First-principles data

According to a dielectric-dependent hybrid+SOC, the β-Ga1.75In0.25O3–β-Ga2O3 heterointerface, strained to β-Ga2O3 (−201) (remark: this method failed a lab check: barrier for holes) has a hole barrier from the first layer into the second of 0.145 eV. At the r2SCAN+rVV10 level, hexagonal K5CuAs2 in P6_3/mmc shows a mean Bader basin volume (K) of 25.3 Å³, a mean Bader basin volume (Cu) of 27.4 Å³ and a mean Bader basin volume (As) of 52.9 Å³. At the PBEsol level, Cs2Ag2ThS4 in C2/m shows a formation energy of -1.2 eV/atom. According to r2SCAN, monoclinic La2PdAg in P2_1/m has a volume of 27 Å³/atom. According to HSE06, a randomly substituted solid solution of ZnGe0.125Si0.875N2 in Pna2_1 has a calculated band gap of 4.7 eV. At the r2SCAN+rVV10 level, monoclinic Na(H2S)(SeH) in C2/m shows an electron mass (at 5° from c) of 0.40 m_e, an electron mass (at 5° from the normal to the bc plane) of 0.47 m_e and an electron mass (along b) of 0.49 m_e. At the r2SCAN level, Gd3Cu4Ge4 in Immm (remark: metallic, and in good metals electrons carry most of the heat) shows a bulk over shear modulus of 1.49, a longitudinal sound speed of 4.77 km/s, a transverse sound speed of 2.84 km/s, a mean sound speed of 3.15 km/s, a Debye temperature of 358 K and a minimum lattice thermal conductivity of 0.85 W/(m K). According to r2SCAN, monoclinic FrAl2F7 in P2/m has a formation energy of -3.7 eV/atom. At the r2SCAN level, Ca2ZnIrO6 in C2/m shows an elastic constant (C11) of 231 GPa, an elastic constant (C12) of 98.7 GPa, an elastic constant (C13) of 128 GPa, an elastic constant (C22) of 236 GPa, an elastic constant (C23) of 110 GPa and an elastic constant (C33) of 252 GPa. At the PET-OMat-S (machine-learned potential) level, Hf5Cr in P4/mmm shows a bulk modulus of 96 GPa. At the r2SCAN level, orthorhombic Co2Pd2Pt in Immm shows an interband ε2 (3 eV) of 13 and an interband ε2 (5 eV) of 5.6. According to r2SCAN, rhombohedral Sc4Ru2CuAl in R-3m has an elastic constant (C11) of 187 GPa, an elastic constant (C12) of 93.0 GPa, an elastic constant (C13) of 82.3 GPa, an elastic constant (C33) of 199 GPa, an elastic constant (C44) of 40.1 GPa and an elastic constant (C14) of -12.6 GPa. According to r2SCAN+SOC, monoclinic TlCdBr2F in P2_1/m has a valence spin splitting of 0.00 meV, a valence spin splitting coefficient α of 0.00 eV Å, a conduction spin splitting of 0.00 meV and a conduction spin splitting coefficient α of 0.00 eV Å. According to r2SCAN with HSE06's shift, melt-quenched amorphous Ge-Zr-Ti-Pb-O (cation ratio Ge:Zr:Ti:Pb = 53:26:16:5) (remark: a learned potential made the glass) has a calculated Tauc gap of 4.617 eV and a refractive index at 633 nm of 1.934. According to r2SCAN, MnTiN2 in I41/amd (remark: metallic, and in good metals electrons carry most of the heat) has a bulk over shear modulus of 1.56, a longitudinal sound speed of 8.45 km/s, a transverse sound speed of 4.97 km/s, a mean sound speed of 5.51 km/s, a Debye temperature of 773 K and a minimum lattice thermal conductivity of 2.3 W/(m K). According to dielectric-dependent PBE0, the amorphous Er0.5Si0.5O1.5N0.17–4H-SiC interface (remark: a learned potential made the glass; 4f levels left out) has a calculated insulator gap of 6.40 eV.